Within DFT (r2SCAN), AuAg2Mg3Sc2 [No. 115] is found to have a nearest-neighbour Sc–Ag distance of 2.86 angstrom, a nearest-neighbour Sc–Au distance of 2.86 angstrom, a nearest-neighbour Mg–Ag distance of 2.91 angstrom and a nearest-neighbour spacing d(Mg–Mg) of 2.96 angstrom.

Within DFT (r2SCAN), antiperovskite Mg3AsN is found to have a volume per atom of 14.9 Å^3/atom.

Within r2SCAN with HSE06 band edges, a gold monovacancy in Au2Se4O11 [No. 15] (site 4c at 0.25 0.25 0) (remark: further charges may be stable) is found to have a 0–0 transition energy for hole capture starting from charge state 0 of 1.55 eV and a d_FC (hole capture, initial charge state 0) of 1.30 eV.

Within hybrid DFT (HSE06), a magnesium-for-copper substitution in InZn2CuSe4 [No. 121] is found to have a (+1/0) thermodynamic transition level above the valence band edge of 1.42 eV and a (+1/0) thermodynamic transition level below the conduction band edge of 0.01 eV.

Zr2ZnAl [P4/mmm] was studied in DFT (r2SCAN), where its B_0 equals 109 GPa.

Within DFT (r2SCAN), Y3ScS6 [R-3] (at 300 K) is found to have a cubic anharmonic force as a percentage of the harmonic force at classical thermal displacements of 18, a percentage contribution of four-phonon processes to the scattering of heat-carrying phonons of 4 and a wave-like tunneling share of κ_L in percent of 6.

VRb3S4 [No. 62] was studied in hybrid DFT (HSE06), where its calculated direct gap E_g^dir equals 2.73 eV and its calculated energy gap including spin-orbit interaction equals 2.73 eV.

Cu(001) in contact with rutile-type TiO2(101) was studied in r2SCAN+rVV10 (remark: this method failed a lab check: a work of adhesion's change between two substrates), where its work of separation equals 1.12 J/m2, its work of adhesion (limited to the metal's work of cohesion) equals 1.12 J/m2 and its wetting angle equals 116 degrees.

D019 MoRh3 [P63/mmc] (at 300 K) was studied in DFT (r2SCAN), where its cubic anharmonic force as a percentage of the harmonic force at classical thermal displacements equals 14, its percentage contribution of four-phonon processes to the scattering of heat-carrying phonons equals 14 and its wave-like tunneling share of κ_L in percent equals 2.

HgAu3V10Nb2 [No. 47] (u: 4.5, double counting: fixed, bands: r2scan, kelvin: 600) was studied in r2SCAN+DMFT at 600 K with U = 4.5 eV and a fixed double counting, paramagnetic, where its paramagnetic DMFT band gap equals 0.0 eV, its maximum persistent local magnetic moment along one axis in the paramagnetic state (DMFT) equals 0.59 Bohr magnetons and its largest DMFT instantaneous on-site magnetic moment (z component) equals 1.99 Bohr magnetons.

Within PET-OMat-S (machine-learned potential), Al4P3As [No. 38] (-4.5% biaxial strain in the (010) plane, other dimensions held) is found to have an energy relative to the unstrained structure of 56.03 meV/atom and an average in-plane stress (tensile positive) of -10.05 GPa.

Nb2Ta8Zr [No. 12] was studied in DFT (r2SCAN), where its reflection dip wavelength λ_dip equals 540 nm and its reflectance at the local minimum of the reflection spectrum equals 40 %.